Task: estimate the r²SCAN result for MgCo2Al9 (#191).
Answer: average interband ε₂ between 800 and 2500 nm 33

Task: estimate the r2SCAN+rVV10 result for CaCoP (#129).
Answer: average interband ε₂ between 800 and 2500 nm 31

Task: estimate the r2SCAN+rVV10 result for La4Cu3Sb8 (#115).
Answer: average interband ε₂ between 800 and 2500 nm 17

Task: estimate the r²SCAN result for NiRh4CuIn2 (#123).
Answer: average interband ε₂ between 800 and 2500 nm 39

Task: estimate the r²SCAN result for Mn4InGaC2 (#187).
Answer: average interband ε₂ between 800 and 2500 nm 31

Q: What does r²SCAN give for Ba2NiRhSn4 (#38)?
A: The average interband ε₂ between 800 and 2500 nm is 20.

Q: What does r²SCAN give for LaCu2SnSb (#129)?
A: The average interband ε₂ between 800 and 2500 nm is 26.

Q: What does r2SCAN+rVV10 give for V2S (#129)?
A: The average interband ε₂ between 800 and 2500 nm is 46.